* YHf$_2$N$_3$ in P$\bar{3}$m1: r2SCAN energy relative to the most stable decomposition products 18 meV per atom
* Ti$_7$V$_6$ in R$\bar{3}$m: r2SCAN calculated energy band gap 0.0 eV
* H-LaBO$_3$ in P2$_1$/m, Si-for-B substitution: DD-RSH-CAM (−1/+1) CTL above the VBM 5.17 eV, (−1/+1) CTL below the CBM 2.95 eV
* V4RuRh4 in I4/mmm: r2SCAN mean Bader basin volume V$_{Bader}$ of V 10.8 Å^3, mean Bader basin volume V$_{Bader}$ of Ru 14.8 Å^3, mean Bader basin volume V$_{Bader}$ of Rh 16.1 Å^3
* cubic Ag(100)/rhombohedral Ba$_2$PCl(10$\bar{1}$4) Schottky contact: r²SCAN+rVV10 with HSE06 band edges (remark: this method failed a lab check: a barrier's change between two metals on one substrate) Φ$_{Bn}$ 0.439 eV, Φ$_{Bp}$ 1.38 eV
* Y5Zr3Ni16As12 in P-62m: PBEsol ω$_p$ (E ∥ a) 0.85 eV, plasma energy along the c axis 2.4 eV
* Sr$_2$Pt$_3$CuSb$_4$ in P$\bar{4}$m2: r2SCAN worst-axis ρ$_{0λ}$ 31.1 ×10⁻¹⁶ Ω m²
* Mg$_6$HfS$_8$ in Fm$\bar{3}$m, electron transport: HSE06 + spin-orbit coupling thermopower S with 1e+18 carriers/cm³ at 600 K -720 uV/K, thermopower S with 1e+19 carriers/cm³ at 600 K -522 uV/K, thermopower S with 1e+20 carriers/cm³ at 600 K -324 uV/K, thermopower S with 1e+21 carriers/cm³ at 600 K -133 uV/K